Compound, Symmetry, Case, Theory, Result, measured
C54 titanium disilicide, Fddd, uniaxial [010] strain of -1.5%, DFT (PBEsol), "density of states within about 0.2 eV of the Fermi level 0.361 states/eV per atom; Drude plasma energy (mean over directions) 5.192 eV; resistivity times mean free path, ρλ (mean over directions) 11.97 10⁻¹⁶ Ω m²; energy relative to the unstrained cell 3.259 meV/atom; uniaxial stress, positive in tension -5.270 GPa", unstrained TiSi2 (Fddd): plasma energy 4.2 eV (optical)
tungsten zirconium silicide (WZrSi₂), Pmc2₁, cell parameters taken from WTiSi₂, DFT (PBEsol), density of states within about 0.2 eV of the Fermi level 0.581 states/eV per atom, -
NiAs-type nickel sulphide, -, -, DFT (PBEsol), "density of states within about 0.2 eV of the Fermi level 0.644 states/eV per atom; mean Fermi velocity 3.385 10⁵ m/s; Drude plasma energy (mean over directions) 4.648 eV; Drude plasma energy (in the basal plane) 3.989 eV; Drude plasma energy (along c) 5.744 eV; resistivity times mean free path, ρλ (mean over directions) 10.54 10⁻¹⁶ Ω m²", -
V2AlC, P63/mmc, on the lattice of Ti2AlC, DFT (PBEsol), density of states within about 0.2 eV of the Fermi level 0.672 states/eV per atom, -